Calculated properties

r2SCAN+rVV10 run on Hf4PTe5 (C2/m) finished: E above hull = 28 meV atom⁻¹, E_coh per atom = 5.32 eV per atom, density of states at the Fermi level = 0.27 per eV per atom, γ_band = 6.3 mJ/(mol K²), D_calc = 8.87 g/cm^3, formation energy E_f calculated with spin–orbit coupling (SOC) = -1.035 eV per atom
PBEsol+DMFT run on Lu-Pd-Ag compound Lu2PdAg (P4/mmm) finished: γ = 5.436 mJ/(mol K²)
PET-OMAD-S (machine-learned potential) run on ullmannite-type IrSbSe finished: minimum optical phonon frequency ω_min at the Γ point (imaginary modes negative) = 94.51 cm^-1, average linear thermal expansion coefficient at 300 K = 6.675 ppm/°C, average Grüneisen parameter at 300 K = 1.370, heat capacity Cp at 300 K = 71.13 J/(mol K), S at 298.15 K = 97.50 J/(mol K)
PBEsol+DMFT run on Co2Sb3 (cobalt antimonide) (R-3c), (10-11) slab, 7.9 Å thin film finished: γ = 17.305 mJ/(mol K²)
r²SCAN run on Mg2Pt5Si3 (magnesium platinum silicide) (Cmc2_1) finished: E above hull = 56 meV atom⁻¹, E_coh per atom = 5.35 eV per atom, density of states at the Fermi level = 0.26 per eV per atom, γ_band = 6.1 mJ/(mol K²), D_calc = 12.07 g/cm^3, formation energy E_f calculated with spin–orbit coupling (SOC) = -0.736 eV per atom
r2SCAN+rVV10 run on a-As0.5Se0.3Sn0.15Sb0.05 (remark: a learned potential made the glass) finished: vibrational entropy at 300 K = 5.04 k_B per atom, ZPE = 24.7 meV atom⁻¹
r2SCAN, harmonic run on Sc6SbO12 (R-3) finished: lattice vibrational entropy (r2SCAN, T = 298 K) = 346 J/(mol K), highest Γ-point phonon frequency without LO-TO splitting (r2SCAN) = 730 cm^-1, softest unstable phonon frequency calculated with the r2SCAN functional (negative, or 0 if there is none) = 0 cm^-1, r2SCAN frequency of the lowest optical mode at Γ (negative values denote imaginary frequencies) = 126 cm^-1, ⟨ωph⟩ (r2SCAN) = 352 cm^-1, zero-point energy EZP from r2SCAN phonons = 65.5 meV atom⁻¹
PBEsol+DMFT at 600 K with a fixed double counting run on CoNiCu3 (R-3m), double counting: fixed, bands: pbesol, kelvin: 600 finished: magnetic-ion contribution to the states at the poorer edge of the DMFT gap (0 if there is no gap or a wide band sets it) = 0.00 %, electronic heat capacity coefficient by DMFT = 35 mJ/(mol K²)
r²SCAN run on ZnAs2O4 (P42/mbc) finished: vib. entropy (50 K) = 14.7 J/(mol K), vib. entropy (100 K) = 46.9 J/(mol K), vib. entropy (200 K) = 107.8 J/(mol K), vib. entropy (298 K) = 157.5 J/(mol K), vib. entropy (600 K) = 263.9 J/(mol K), vib. entropy (1000 K) = 349.3 J/(mol K)
r2SCAN+rVV10 run on Gd6CoTe2 (gadolinium cobalt telluride) (P-62m) finished: E above hull = 19 meV atom⁻¹, E_coh per atom = 4.71 eV per atom, density of states at the Fermi level = 0.80 per eV per atom, γ_band = 17.10 mJ/(mol K²), D_calc = 8.61 g/cm^3, formation energy E_f calculated with spin–orbit coupling (SOC) = -0.741 eV per atom
r2SCAN+U run on Zn2FeSbO6 (R3) finished: vib. entropy (50 K) = 10 J/(mol K), vib. entropy (100 K) = 44 J/(mol K), vib. entropy (200 K) = 124 J/(mol K), vib. entropy (298 K) = 193 J/(mol K), vib. entropy (600 K) = 343 J/(mol K), vib. entropy (1000 K) = 465 J/(mol K)
r2SCAN, harmonic, at constant volume run on BaSn3 (P63/mmc) finished: CV(298 K) from r2SCAN harmonic phonons = 98.4 J/(mol K)